DFT results

Calculations on MgSnF6 [R-3] with r2SCAN+rVV10 yield a magnetic moment of 0.00 μB/formula unit.
With r2SCAN, we obtain for chalcopyrite CuAlSe2 [I-42d] a total spin moment per formula unit of 0.00 μB.
With r2SCAN+rVV10, we obtain for Zn5Te3Se2 [P1, No. 1] a magnetic moment of 0.00 μB per formula unit.
Calculations on Rb2Zr2O5 [P-6m2] with r2SCAN yield a total spin moment per formula unit of 0.00 μB.
With r2SCAN, we obtain for the zirconium iron phosphide Zr2FeP2 [C2/m, No. 12] a net magnetic moment of 0.00 μB per formula unit.
With PBE, we obtain for NpGeO4 [I41/amd] a total magnetic moment per formula unit of 3.0 μB.
Calculations on the barium yttrium manganese oxide Ba2Y2Mn4O11 [Cmmm, No. 65] with r2SCAN (remark: other calculations of this phase find no net moment) yield a magnetic moment of 16.00 μB/formula unit.
With r2SCAN, we obtain for intermetallic Ba4Ga2Al3 [C2/m, No. 12] a net moment per formula unit of 1.04 μB.
With r2SCAN+U, we obtain for CdZnNi2Pt2O8 [C222_1, No. 20] a total magnetic moment per formula unit of 0.00 μB.
With r2SCAN, we obtain for the thallium cadmium rhodium oxide TlCd8Rh15O32 [R-3m, No. 166] a net magnetic moment of 0.00 μB per formula unit.
With HSE06, we obtain for cesium tetraiodoaluminate (CsAlI4) [P2_1/c, No. 14] a net magnetic moment of 0.00 μB per formula unit.
Calculations on murdochite-type Ni6MnO8 [Fm-3m] with PBEsol (remark: the magnetic order is undecided) yield a magnetic moment of 3.0 μB/formula unit.
With PBEsol, we obtain for SrLaNiO4 [I4mm] a net magnetic moment of 0.22 μB per formula unit.
With r2SCAN, we obtain for lithium gallium hydride (LiGaH4) [Pmn2_1, No. 31] a magnetic moment per formula unit of 0.00 μB.
With r2SCAN+rVV10, we obtain for Bi3AsS3 [P2_1/m, No. 11] a net magnetic moment of 0.00 μB per formula unit.
Calculations on intermetallic FeNi5 [Cmmm, No. 65] with PBEsol yield a net moment per formula unit of 5.80 μB.
With r2SCAN, we obtain for the strontium gallium germanide Sr5Ga2Ge [I4/mcm, No. 140] (remark: the magnetic order is undecided) a magnetic moment of 1.45 μB/formula unit.
Calculations on Pd2Tl [Pnma] with r2SCAN yield a total magnetic moment of 0.00 μB/formula unit.
With PBEsol, we obtain for Cu4MnNiGe2S8 [Amm2, No. 38] (remark: another spin order may be lower) a magnetic moment of 5.44 μB/formula unit.
With r2SCAN+rVV10, we obtain for beta-lithium gallate a net moment of 0.00 μB/formula unit.
With r2SCAN, we obtain for UIr2Ge2 [I4/mmm] (remark: not the ground state) a net magnetic moment of 2.52 μB per formula unit.
Calculations on intermetallic Ta5Mn4Co [P4/mmm, No. 123] with WC (remark: other calculations of this phase find no net moment) yield a total magnetic moment of 1.54 μB per formula unit.
With rev-vdW-DF2, we obtain for NaPtAsS2 [Cmc2_1, No. 36] a magnetic moment of 0.00 μB/formula unit.
With HSE06+D3, we obtain for the magnesium gallium sulfide Mg2Ga2S5 [P-3m1, No. 164] a net magnetic moment of 0.00 μB per formula unit.
With r2SCAN, we obtain for the magnesium nickel arsenide MgNi5As2 [I4/mmm, No. 139] a magnetic moment of 0.00 μB per formula unit.
Calculations on SiBCP [P3m1, No. 156] with r2SCAN+rVV10 yield a net moment of 0.00 μB/formula unit.
With r2SCAN, we obtain for intermetallic Sc4Co2Pd5Sn4 [P-42m, No. 111] a magnetic moment of 0.00 μB/formula unit.
With revPBE, we obtain for MnFeCoAl [F-43m] a magnetic moment of 3.00 μB/formula unit.
With r2SCAN, we obtain for the strontium calcium oxide SrCa4O5 [R-3m, No. 166] a magnetic moment of 0.00 μB per formula unit.
Calculations on the rubidium silver chloride Rb4Ag33Cl2 [P-3, No. 147] with r2SCAN+rVV10 yield a net magnetic moment of 0.00 μB per formula unit.
With r2SCAN+rVV10, we obtain for CsNa2TaSe4 [I-42m] a magnetic moment of 0.00 μB per formula unit.
Calculations on the potassium nickel osmium oxide K3NiOs2O9 [P-3m1, No. 164] with r2SCAN+U yield a net magnetic moment per f.u. of 0.00 Bohr magnetons.